K<sub>3</sub>SmO<sub>3</sub> (Imma) was studied in DFT-r2SCAN (remark: 4f moments left out), where its net magnetization equals 0.00 μB/atom.